First-principles data

Q: What does r2SCAN+rVV10 with HSE06 band edges give for Si vacancy in AgAlSiSe4 (I-4) (remark: further charges may be stable)?
A: The transition level above valence band (+2/+1) is 0.74 eV, the transition level below conduction band (+2/+1) is 2.20 eV, the transition level above valence band (+1/0) is 0.76 eV, the transition level below conduction band (+1/0) is 2.18 eV, the transition level above valence band (0/-1) is 1.22 eV and the transition level below conduction band (0/-1) is 1.72 eV.

Task: estimate the HSE06 hybrid DFT result for As on Ge's site next to N on O's site in rutile GeO2 (P42/mnm).
Answer: transition level above valence band (+1/0) 1.54 eV and transition level below conduction band (+1/0) 2.20 eV